First-principles data

r²SCAN+U gives TlMoF6 (C2/m) a modulus of the Mo atomic spin moment with SO coupling of 0.53 Bohr magnetons and a net spin magnetisation including spin-orbit coupling of 0.99 μB per formula unit.
r²SCAN predicts that Np3CmO8 (R-3m) has a size of the spin moment μS per curium atom with spin-orbit interaction included of 6.23 Bohr magnetons and a net spin magnetisation including spin-orbit coupling of 14.47 μB per formula unit.
r²SCAN predicts that VIrP (Pnma) has a modulus of the V atomic spin moment with SO coupling of 1.71 Bohr magnetons.
r²SCAN predicts that Sr2CaPuO6 (P2_1/c) has a modulus of the Pu atomic spin moment with SO coupling of 1.84 Bohr magnetons and a net spin magnetisation including spin-orbit coupling of 1.87 μB per formula unit.